Simulation summary

[PBEsol+DMFT] NiAgTe (F-43m): linear specific heat coefficient γ = 6.192 mJ/(mol K²)
[PBEsol+DMFT] cobalt boride (CoB) (Cmcm): linear specific heat coefficient γ = 1.974 mJ/(mol K²); vs expt.: CoB (Pnma): Sommerfeld coefficient = 0.66 mJ/(mol K²)
[PBEsol+DMFT] Sc-Co-Ga compound Sc2CoGa2 (Amm2): linear specific heat coefficient γ = 10.690 mJ/(mol K²)
[PBEsol+DMFT] BaNi2Al2 (C2/m), on the lattice of BaNi2Ga2: linear specific heat coefficient γ = 7.960 mJ/(mol K²)
[PBEsol+DMFT] C3 N1 Nb6 (R3): linear specific heat coefficient γ = 15.63 mJ/(mol K²)
[PBEsol+DMFT] Fe3Ni (P63/mmc), at 8 GPa: linear specific heat coefficient γ = 39.344 mJ/(mol K²)
[PBEsol+DMFT] molybdenum selenide (MoSe2) (P63mc): linear specific heat coefficient γ = 2.058 mJ/(mol K²)
[PBEsol+DMFT] Y-Mn-Zn compound YMn2Zn (R3m): linear specific heat coefficient γ = 13.048 mJ/(mol K²)